{"formula": "cubic Ba2GaVO6", "sg": "Fm-3m, no. 225", "xc": "GW (G₀W₀@HSE06)", "theoretical minimum direct band gap [eV]": 3.016}
{"formula": "tetragonal PtCo2Si2", "sg": "P4/mbm, no. 127", "xc": "WC", "remark": "doubtful: it includes the strain energy of another functional's geometry", "formation energy per atom [eV per atom]": -0.54}
{"formula": "orthorhombic La6Ir3Pd", "sg": "Amm2, no. 38", "xc": "r2SCAN", "magnetic moment per atom [μB/atom]": 0.00}
{"formula": "hexagonal BaSnSb", "sg": "P-6m2, no. 187", "xc": "r²SCAN+rVV10", "average net Bader charge per Ba atom [e]": 1.29, "average net Bader charge per Sn atom [e]": -0.41, "average net Bader charge per Sb atom [e]": -0.88}